Calculated properties

At the DFT (r2SCAN) level, LaY2Rh (space group Pnma) shows a net magnetic moment μ of 0.10 Bohr magnetons per atom. At the DFT (r2SCAN) level, a neutral N vacancy (VN) in CuAu-ordered GaAlN2 (space group P-4m2) (N-rich) shows an energy of formation of 5.12 eV. According to DFT (r2SCAN), Fe2AlGe (space group Pm-3m) has an unscreened plasma frequency of 3.04 eV, a Fermi-surface rms average of vF of 3.37 ×10⁵ m/s, a bulk resistivity × electron mean free path of 19.5 ×10⁻¹⁶ Ω m² and a spin polarization of the current of -55 %. At the DFT (r2SCAN) level, Sc7AlN8 (space group P4/mmm) shows a harmonic mean of the directional hole effective masses of 0.351 m_0. At the DFT (r2SCAN) level, GeSiO4 (space group I-4) (at 300 K) shows a frequency ω at which the normalized cumulative κL reaches 50% of 84 cm⁻¹ and a frequency ω at which the normalized cumulative κL reaches 90% of 183 cm⁻¹. At the MN15-L level, Cd2HgSeTe2 (space group Cm) (+2.25% shear strain between [001] and [010]) shows a theoretical energy band gap of 0.43 eV. At the r²SCAN with HSE06 band edges level, P on N's site in beta-Si3N4 (space group P63/m) (site 6h at 0.33 0.3 0.25, in the growth that favours it most) (remark: further charges may be stable) shows an energy of formation for net charge -2 with the electron chemical potential at the VBM of 13.28 eV. At the HSEsol level, SrCuMnGe2 (space group F222) (F222 order) (remark: not the ground state) shows a net magnetic moment μ of 0.80 Bohr magnetons per atom. At the r²SCAN-L level, RhRu2Al3 (space group P4/mmm) shows a formation energy per atom of -0.83 eV atom⁻¹. According to DFT (r2SCAN), CuRhF6 (space group R-3) has a volume per atom of 11.4 Å³/atom. According to r²SCAN with spin–orbit coupling, C3HClS3 (space group P2_1/c) has a r²SCAN bandgap including SOC of 2.38 eV. According to DFT (r2SCAN), VRhAl5 (space group P4/mmm) has an interband imaginary permittivity ε″ at 3 eV of 15 and an interband imaginary permittivity ε″ at 5 eV of 11. According to PBEsol+DMFT, PtPd3P (space group C2/m) has a maximum PM-phase persistent d-shell moment of 0.012 μ_B, a maximum short-time (τ = 0) d-shell moment of 0.738 μ_B and a quasiparticle mass enhancement 1/Z of 1.035. According to r²SCAN with HSE06 band edges, F vacancy in Cs2BeF4 (space group P21/c) (site 4e at 0.03 0.66 0.42) has a number of unpaired electrons per defect of charge +1 of 0.00, a number of unpaired electrons per defect of charge 0 of 1 and a number of unpaired electrons per defect of charge -1 of 0.00. At the DFT (r2SCAN) level, PtAu (space group Cmmm) shows an interband ε2 averaged over 800–2500 nm of 32. According to r²SCAN with HSE06 band edges, Ga on the Se site (GaSe) in CaGa2Se4 (space group Fddd) (site 32h at 0.0 0.09 0.25) (remark: further charges may be stable) has a charge-state transition level (1−/2−) referenced to the VBM of 2.18 eV, a charge-state transition level (1−/2−) under the CBM of 0.85 eV, a charge-state transition level (2−/3−) referenced to the VBM of 3.01 eV and a charge-state transition level (2−/3−) under the CBM of 0.02 eV. At the DFT (r2SCAN) level, a (001)-oriented surface of CaSi(PO4)2 (space group C2/m) (outermost layer a half layer of Ca, subsurface O, from the bulk band edges) shows an E_vac − E_VBM of 5.08 eV. At the DFT (r2SCAN) level, CuNiCoSe4 (space group Imma) shows a volume per atom of 17.9 Å³/atom. At the hybrid DFT (HSE06) level, KAs4O6I (space group P6/mmm) shows a theoretical direct gap Eg^dir of 4.19 eV, a theoretical Eg^SOC of 3.54 eV and a theoretical Eg^dir (with SOC) of 4.09 eV. At the DFT (r2SCAN) level, TaMn2FeC (space group P4/mmm) shows a θCW of -330 K. According to r²SCAN+rVV10, the TiAl(101)/LaOBr(001) (matlockite type) interface (remark: this method failed a lab check: a work of adhesion's change between two substrates) has a work of separation W_sep of 0.34 J/m^2, a work of adhesion Wad (at most 2γ_metal) of 0.34 J/m^2 and a contact angle of 146 °. According to r²SCAN+rVV10, Rb2MgPu2Se6 (space group C2/m) has a theoretical energy band gap of 0.49 eV. At the DFT (r2SCAN) level, Zr5NiSb3 (space group P6_3/mcm) shows a ρλ along the worst axis of 32.9 ×10⁻¹⁶ Ω m². According to DFT (r2SCAN), Th6Mn23-type Y6Fe23 has a density of states at the Fermi level of 0.37 per eV per atom.